Computed values

## rhombohedral AgInSn<sub>2</sub>Br<sub>6</sub> (space group R3)
r²SCAN+SOC results
spin splitting of the valence band: 0.00 meV
k-linear spin-splitting coefficient of the valence band: 0.14 eV Å
energy separation of the spin-split conduction bands: 64 meV
spin-splitting parameter α of the conduction band: 0.56 eV Å

## orthorhombic Ba<sub>3</sub>Ti<sub>2</sub>S<sub>7</sub> (space group Cmmm)
r²SCAN+SOC results
spin splitting of the valence band: 0.00 meV
k-linear spin-splitting coefficient of the valence band: 0.00 eV Å
energy separation of the spin-split conduction bands: 0.00 meV
spin-splitting parameter α of the conduction band: 0.00 eV Å

## cubic CsNa<sub>3</sub>Hg<sub>4</sub>F<sub>12</sub> (space group Im-3)
r²SCAN+SOC results
spin splitting of the valence band: 0.00 meV
k-linear spin-splitting coefficient of the valence band: 0.00 eV Å
energy separation of the spin-split conduction bands: 0.00 meV
spin-splitting parameter α of the conduction band: 0.00 eV Å

## orthorhombic AgBi<sub>2</sub>SbS<sub>5</sub> (space group Cmc2<sub>1</sub>)
r²SCAN+SOC results
spin splitting of the valence band: 7 meV
energy separation of the spin-split conduction bands: 110 meV
spin-splitting parameter α of the conduction band: 0.91 eV Å

## trigonal LaCoTeO<sub>6</sub> (space group P312)
r²SCAN+SOC results
spin splitting of the valence band: 11 meV
k-linear spin-splitting coefficient of the valence band: 0.06 eV Å
energy separation of the spin-split conduction bands: 9 meV

## Sr2PtCl8 (space group C2/m)
r²SCAN+SOC results
spin splitting of the valence band: 0.00 meV
k-linear spin-splitting coefficient of the valence band: 0.00 eV Å
energy separation of the spin-split conduction bands: 0.00 meV
spin-splitting parameter α of the conduction band: 0.00 eV Å

## rhombohedral CsRbAl<sub>2</sub>F<sub>8</sub> (space group R-3)
r²SCAN+SOC results
spin splitting of the valence band: 0.00 meV
k-linear spin-splitting coefficient of the valence band: 0.00 eV Å
energy separation of the spin-split conduction bands: 0.00 meV
spin-splitting parameter α of the conduction band: 0.00 eV Å

## orthorhombic SrPbGa<sub>4</sub>O<sub>8</sub> (space group Imm2)
r²SCAN+SOC results
spin splitting of the valence band: 0.00 meV
k-linear spin-splitting coefficient of the valence band: 0.06 eV Å
energy separation of the spin-split conduction bands: 230 meV